Simulation summary

Q: What does PBEsol give for Ni2TiO4 [Fd-3m]?
A: The cell volume V is 565.0 Å³ and the number of formula units Z is 8.

Q: What does r2SCAN give for TiVB4 [Immm]?
A: The unit-cell volume (12 atoms) is 97.44 Å³ and the volume per atom is 8.120 Å³.

Q: What does PBEsol give for KNaZn₂P₂ [P3̄m1]?
A: The unit cell volume is 128.9 Å³, the number of formula units Z is 1 and the volume per atom is 21.48 Å³.

Task: estimate the r²SCAN+rVV10 result for CsMg₄P₃ [P4/mmm].
Answer: cell volume 198.6 Å³ and number of formula units Z 1

Q: What does r2SCAN give for Zr₂PtPd [P2₁/m]?
A: The volume of the conventional unit cell (8 atoms) is 152.6 Å³.

Q: What does r2SCAN give for C14 TmMg₂?
A: The cell volume V (Z = 4) is 301.7 Å³.

Task: estimate the r²SCAN+rVV10 result for SnMo₆Te₆ [C2/m].
Answer: unit-cell volume 683.5 Å³ and number of formula units Z 2

Task: estimate the r2SCAN result for Li₂CaLaF₈ [I4̄].
Answer: unit cell volume (Z = 2) 311.8 Å³ and volume per atom 12.99 Å³

Q: What does r2SCAN give for Gd₃BiO₃ [C2/m]?
A: The unit-cell volume is 549.6 Å³ and the number of formula units Z is 4.

Q: What does r2SCAN give for Sb₃PoO₉ [Cmcm]?
A: The unit cell volume is 679.1 Å³ and the number of formula units Z is 4.

Task: estimate the r²SCAN+rVV10 result for NaBiF₆ [R3̄].
Answer: volume of the unit cell (hexagonal axes, 24 atoms) 353.3 Å³

Task: estimate the revTPSS result for Ta₃Au [Cmmm].
Answer: cell volume V 139.2 Å³ and number of formula units Z 2